Computed values

Q: What does r2SCAN give for Fe$_2$AlGe (space group Fm$\bar{3}$m, #225)?
A: The total magnetic moment per atom is 0.00 μ_B/atom.

Task: estimate the r2SCAN result for CaMgZn$_2$Se$_4$ (space group Amm2, #38).
Answer: ΔH$_f$ -1.21 eV per atom

Q: What does r2SCAN shifted to the HSE06 gap give for CaTaO$_2$N (space group I4/mcm, #140)?
A: The n(E ⊥ c) at 589 nm is 2.41 and the n$_c$(589 nm) is 3.21.

Q: What does DD-RSH-CAM give for a missing Te atom (VTe) in BaCa$_5$Te$_6$ (space group C2/m, #12) (site 8j at 0.24 0.33 0.74) (remark: further charges may be stable)?
A: The transition level ε(+/2+) measured from the VBM is 1.54 eV, the transition level ε(+/2+) measured down from the CBM is 1.15 eV, the transition level ε(0/+) measured from the VBM is 2.25 eV and the transition level ε(0/+) measured down from the CBM is 0.43 eV.

Q: What does PET-MAD-S 1.6 (machine-learned potential) give for Li2RbSb (space group R-3m)?
A: The softest optical mode frequency at q = 0 (negative if unstable) is 42.76 cm-1, the directionally averaged lattice thermal conductivity κ$_L$ at 300 K is 1.213 W/m·K, the κ$_{ph}$(300 K) perpendicular to the c axis is 1.633 W/m·K, the lattice thermal conductivity in the c direction at 300 K is 0.374 W/m·K and the average lattice thermal conductivity of the isotopically pure crystal at 300 K is 1.244 W/m·K.

Q: What does r2SCAN+rVV10 give for AgCl4Rb2Tl (space group Cmcm)?
A: The V$_{zz}$(Rb) is 2.56 ×10²¹ V/m², the (V$_{xx}$ − V$_{yy}$)/V$_{zz}$ at the Rb site is 0.37, the abs(C$_Q$) for Rb is 8.28 MHz, the highest nuclear quadrupole resonance frequency of rubidium is 4.23 MHz, the V$_{zz}$(Tl) is -5.47 ×10²¹ V/m² and the (V$_{xx}$ − V$_{yy}$)/V$_{zz}$ at the Tl site is 0.05.

Q: What does r2SCAN give for HfNi$_4$Al$_3$ (space group R$\bar{3}$m, #166)?
A: The distance between the nearest nickel and aluminum atoms is 2.46 Å and the distance between the nearest hafnium and nickel atoms is 2.59 Å.

Task: estimate the r2SCAN+rVV10 result for Rb$_2$TeBr$_4$F$_2$ (space group C2/m, #12).
Answer: calculated band-gap energy 2.45 eV

Q: What does r2SCAN give for V$_{12}$MnSn$_3$ (space group Pmmm, #47)?
A: The ΔH$_f$ is -0.09 eV per atom.

Task: estimate the HSE06 + spin-orbit coupling result for hole carriers in Ca$_2$PO$_3$N (space group Pnma, #62).
Answer: absolute Seebeck coefficient S(T = 600 K) at doping level N = 1e+18 cm⁻³ 669 uV/K, absolute Seebeck coefficient S(T = 600 K) at doping level N = 1e+19 cm⁻³ 471 uV/K, absolute Seebeck coefficient S(T = 600 K) at doping level N = 1e+20 cm⁻³ 276 uV/K and absolute Seebeck coefficient S(T = 600 K) at doping level N = 1e+21 cm⁻³ 108 uV/K

Q: What does PBEsol+DMFT give for Fe5Ni6Ge (space group Immm)?
A: The calculated band-gap energy is 0.00 eV.

Q: What does PBEsol give for Zn3S2Se (space group P3m1) (+3% biaxial strain in the (0001) plane)?
A: The relative change in the (0001) interplanar spacing is -1.876 %.